compound, space group, method, remark, result
Bi₂RuSbO₆(SeO₄)₂, "P3̄1c, trigonal", r²SCAN+rVV10, -, volume of the unit cell 564.0 Å³; number of formula units Z 2; volume per atom 14.10 Å³
GaNbO₄ (gallium niobate), "P4̄m2, tetragonal", AM05, -, unit cell volume 61.13 Å³; number of formula units Z 1
In₄RhCu, "I422, tetragonal", r2SCAN, -, volume of the unit cell (Z = 2) 234.1 Å³
MoTcO₆, "Fm3̄m, cubic", r2SCAN, -, unit cell volume 425.3 Å³; number of atoms in the cell 32
TiSb2, I4/mcm, PBEsol, -, conventional cell volume 251.5 Å³; number of formula units Z 4; volume per atom 20.96 Å³
Ir₂GaGe, "Fm3̄m, cubic", PBEsol, -, unit-cell volume 225.4 Å³; number of formula units Z 4
Si₅C, "I4̄m2, tetragonal", GFN1-xTB (tight binding), -, conventional cell volume 214.4 Å³; number of atoms in the cell 12
CdHgO2, I-42d, SevenNet-0 (machine-learned potential), -, unit cell volume 284.0 Å³; number of formula units Z 4
monoclinic nickel tungstate, -, HSE06, not the ground state, unit cell volume 128.4 Å³; number of formula units Z 2; volume per atom 10.70 Å³
WPd5Cu4, P4/mmm, r2SCAN, -, conventional cell volume (Z = 1) 136.0 Å³
PbCe₂ThGe₄O₁₆, "C2, monoclinic", r2SCAN, -, cell volume (Z = 2) 580.8 Å³; volume per atom 12.10 Å³
Mg₃Y₃Ir₂Au, "P6̄2m, hexagonal", PET-MAD-S 1.6 (machine-learned potential), -, volume of the conventional unit cell 189.1 Å³; number of formula units Z 1
TiCoSn, "Pnma, orthorhombic", PBEsol, -, volume of the conventional unit cell (Z = 4) 197.9 Å³; volume per atom 16.49 Å³
BP (boron phosphide), "P6₃/mmc, hexagonal", LDA, -, volume of the unit cell 62.06 Å³; number of formula units Z 2
Ni4SbAs3, Pmmn, PBEsol, -, conventional cell volume 233.4 Å³; number of formula units Z 2
Fe6In2N, P4/mmm, PBEsol, -, conventional cell volume 107.1 Å³; number of atoms in the cell 9; volume per atom 11.90 Å³
Fe₂CH₄S₃, "Cmcm, orthorhombic", r²SCAN+rVV10, -, cell volume 608.8 Å³; number of atoms in the cell 40
BaSr2CaSe4, Cmmm, PBEsol, -, unit cell volume 478.2 Å³; number of formula units Z 2
Te₂Se₂O₃, "P1, triclinic", r²SCAN+rVV10, -, unit cell volume 1186 Å³; number of atoms in the cell 56
LiZr₃Pd₂N, "Fd3̄m, cubic", r2SCAN, -, unit cell volume 1770 Å³; number of atoms in the cell 112
Fe₂NiTe₃, "R3̄c, rhombohedral", PBEsol, -, "unit cell volume (hexagonal axes, Z = 6) 607.0 Å³"
Zr₂Cd, "I4/mmm, tetragonal", PET-OMat-S (machine-learned potential), -, unit cell volume 135.0 Å³; number of atoms in the cell 6
CdSn₄Se₅, "I4/mmm, tetragonal", PBEsol, -, conventional cell volume (Z = 2) 512.0 Å³
fluorite-type AuIn₂, -, PET-MAD-S 1.6 (machine-learned potential), -, conventional cell volume 284.1 Å³; number of atoms in the cell 12